SevenNet-l3i5 (machine-learned potential) gives TaCoCu<sub>4</sub> (F-43m) a cell volume V (Z = 4) of 300.4 Å³ and a volume per atom of 12.52 Å³. MACE-MPA-0 (machine-learned potential) gives BaMn<sub>2</sub>NP (Cmcm) (remark: not the ground state) a volume of the unit cell of 317.7 Å³ and a number of atoms in the cell of 20. BEEF-vdW predicts that Ta3NbAs4 (C2) has a volume of the unit cell (16 atoms) of 283.1 Å³. PET-OMat-S (machine-learned potential) predicts that CsBe4P3 (P4/mmm) has a volume of the conventional unit cell (Z = 1) of 137.6 Å³. DFT-r2SCAN predicts that FeV<sub>2</sub>S<sub>6</sub> (C2/m) has a cell volume V (Z = 2) of 333.4 Å³. DFT-r2SCAN gives Li<sub>3</sub>Cd<sub>8</sub>VS<sub>12</sub> (P-4) a unit cell volume (Z = 1) of 571.0 Å³. PET-OMAD-S+D3(BJ) (machine-learned potential) gives Sn<sub>3</sub>S<sub>4</sub>Se<sub>2</sub> (Cm) a volume of the conventional unit cell (Z = 2) of 394.5 Å³. r2SCAN+rVV10 predicts that Rh<sub>3</sub>TlPbS<sub>2</sub> (R-3m) has a conventional cell volume (hexagonal axes) of 390.0 Å³ and a number of formula units Z of 3. rVV10 gives Ba<sub>2</sub>ZrS<sub>4</sub> (I4/mmm) a unit cell volume of 396.2 Å³ and a number of atoms in the cell of 14. DFT-PBE gives Cs6EuTe4 (P-43m) a cell volume (11 atoms) of 706.4 Å³ and a volume per atom of 64.22 Å³. DFT-r2SCAN gives MnAl<sub>30</sub>GeO<sub>48</sub> (P1) a unit cell volume of 673.6 Å³ and a number of formula units Z of 1. DFT-r2SCAN gives RhSn (P2<sub>1</sub>/c) a unit cell volume (Z = 4) of 137.4 Å³. SevenNet-0 (machine-learned potential) gives aluminium tantalate (P-42<sub>1</sub>m) a unit cell volume of 131.9 Å³ and a number of atoms in the cell of 12. DFT (LDA) gives Hf<sub>3</sub>TiC<sub>4</sub> (Pm-3m) a unit cell volume of 91.99 Å³ and a number of formula units Z of 1. DFT (LDA) gives Lu<sub>2</sub>AgSi<sub>3</sub> (Imm2) a volume of the unit cell (12 atoms) of 214.8 Å³. vdW-DF2 gives CuAu-ordered copper indium sulfide (P-4m2) a volume of the unit cell (4 atoms) of 97.20 Å³ and a volume per atom of 24.30 Å³. r2SCAN+rVV10 predicts that Cd<sub>3</sub>GaSb<sub>3</sub> (P2<sub>1</sub>/c) has a unit cell volume (Z = 4) of 812.6 Å³ and a volume per atom of 29.02 Å³. DFT-r2SCAN gives MnPtBe<sub>2</sub> (P4/mmm) a unit-cell volume of 45.04 Å³ and a number of formula units Z of 1. r2SCAN+rVV10 gives NiCoMoS<sub>4</sub> (I-4) a unit-cell volume (112 atoms) of 1758 Å³. SevenNet-l3i5 (machine-learned potential) predicts that TiMoCoAl<sub>5</sub> (P4/mmm) has a cell volume (Z = 1) of 118.1 Å³ and a volume per atom of 14.76 Å³. DFT-r2SCAN predicts that RbAsCl<sub>3</sub>F (P1) has a unit cell volume (Z = 1) of 179.6 Å³. DFT-r2SCAN gives NaBaZrSbO<sub>6</sub> (R3) a cell volume V (hexagonal axes) of 404.4 Å³ and a number of formula units Z of 3. EAM (force field) predicts that Co<sub>2</sub>PdNi (R-3m) has a unit cell volume (hexagonal axes, 24 atoms) of 293.2 Å³. r2SCAN+D3(BJ) predicts that 1T-tin(IV) sulfide has a volume of the conventional unit cell (Z = 1) of 68.63 Å³ and a volume per atom of 22.88 Å³.